r²SCAN run on LiS8 (space group Cm) finished: cell volume = 397.3 Å³, number of formula units Z = 2